Calculated properties

Sr-Mn-Zn compound SrMnZn<sub>3</sub> [Pm-3m, No. 221]; DFT-HSE06 (remark: not the ground state); formation enthalpy: 0.2 eV/atom
Hf-Co compound Hf<sub>6</sub>Co<sub>23</sub> [Fm-3m, No. 225]; r²SCAN + spin-orbit coupling; hafnium orbital moment m<sub>orb</sub> for S ∥ a: -0.022 Bohr magnetons
Ba-Mg compound Ba<sub>2</sub>Mg [P4/mmm, No. 123]; DFT-r2SCAN; ħω_p (intraband, unscreened): 2.55 eV; minimum unscreened plasma energy over polarizations: 1.85 eV; first (lowest) plasmon energy: 7.17 eV; localized surface plasmon resonance quality factor −ε<sub>1</sub>/ε<sub>2</sub> at 633 nm: 0.30; solar absorptance α<sub>s</sub> (opaque): 43 %; luminous transmittance T<sub>lum</sub> for a 10 nm thin film: 42 %
MnScInS<sub>4</sub> (manganese scandium indium sulfide) [Imma, No. 74], at 600 kelvin; DFT-r2SCAN; cubic-to-harmonic force ratio in percent at classical thermal displacements: 29; % of heat-carrying phonon scattering from 4ph processes: 16; coherences' conductivity κ<sub>C</sub> as a percentage of total lattice thermal conductivity: 13
ScPaVO<sub>6</sub> (scandium protactinium vanadium oxide) [C2, No. 5]; DFT-r2SCAN; m*<sub>DOS</sub> (electrons): 12 m_e; conduction-band effective DOS at 300 K: 1.1e+21 cm⁻³; energy difference from the first conduction band to the next with the same spin: 0.00 eV; separation between E<sub>c</sub>↑ and E<sub>c</sub>↓: 0.58 eV; hole effective mass: 10 m_e; effective hole mass for density of states calculations: 8.5 m_e
Nb2Sn [Fmmm]; DFT-HSE06; volume per atom: 19 Å^3/atom
Cr-Pd compound CrPd<sub>4</sub> [I4/m, No. 87], (110) surface plane, d<sub>slab</sub> = 4.3 Å; PBEsol+DMFT (remark: not the ground state); largest long-lived d-shell local moment in the paramagnetic state: 4.323 Bohr magnetons; largest unscreened (instantaneous) d-shell local moment: 4.412 Bohr magnetons
amorphous Ta72Hf15Zr13 oxide; r²SCAN+rVV10 (remark: a learned potential made the glass; this method failed its lab check; its conductivities tend to be low); κ at 300 K in the Allen-Feldman model: 0.731 W m-1 K-1; α(300 K): 0.319 mm²/s
scandium metaphosphate (ScP<sub>3</sub>O<sub>9</sub>) [Cc, No. 9]; DFT-r2SCAN; bulk modulus B: 49 GPa
Mg-Au-Zn compound Mg<sub>4</sub>Au<sub>3</sub>Zn [P4/mmm, No. 123]; DFT-r2SCAN; avg. Bader vol. (Mg): 5.8 Å3; avg. Bader vol. (Au): 29.9 Å3; avg. Bader vol. (Zn): 26.5 Å3
c-silicon, N at a substitutional site complexed with Ni in an interstitial position; DFT-r2SCAN; pairing energy (> 0 is attractive) for N<sub>Si</sub><sup>•</sup> + Ni<sub>i</sub><sup>×</sup> → (N<sub>Si</sub>-Ni<sub>i</sub>)<sup>•</sup>: 0.39 eV
Sr-Pt-Zn compound SrPtZn<sub>2</sub> [Cmcm, No. 63]; DFT-r2SCAN; hyperbolic bandwidth: 0.00 eV; interband ε<sub>2</sub> averaged over 800–2500 nm: 33
Ca2Ir3ZnAl4 [P-4m2]; DFT-r2SCAN; resistivity × MFP, worst axis: 24.4 ×10⁻¹⁶ Ω m²
Sr2BiInO6 [P21/c]; DFT-r2SCAN; single-crystal elastic constant C11: 211 GPa; single-crystal elastic constant C12: 100 GPa; single-crystal elastic constant C13: 94.5 GPa; single-crystal elastic constant C22: 213 GPa; single-crystal elastic constant C23: 86.5 GPa; single-crystal elastic constant C33: 223 GPa
Zr<sub>3</sub>NiRhPdAl<sub>3</sub> [P-6, No. 174]; DFT-r2SCAN; ω<sub>p</sub>: 3.0 eV; root mean square electron velocity on the Fermi surface: 0.39 ×10⁶ m/s; total DOS at the Fermi level (both spins): 0.37 per eV per atom; electron–phonon coupling constant λ: 0.32; transport electron-phonon coupling constant: 0.37; phonon energy at 50% of the integrated transport EPC strength λ<sub>tr</sub>: 15 meV
rubidium dihydrogen phosphite (RbH<sub>2</sub>PO<sub>3</sub>) [P2<sub>1</sub>/c, No. 14], Ba substitutional on Rb, Wyckoff position 4e at (0.05, 0.02, 0.23); r²SCAN with HSE06 band edges; E<sub>ZPL</sub> (hole capture, initial charge 0): 5.27 eV; reorganisation energy λ for hole capture by a centre of charge 0: 3.79 eV; average phonon energy for hole capture in charge state 0: 89 meV; classical barrier height E<sub>b</sub> for nonradiative h⁺ capture at q = 0: 0.14 eV; emission peak energy for radiative hole capture in charge state 0: 1.48 eV; emission bandwidth at 300 K for hole capture by a center of charge 0: 1.41 eV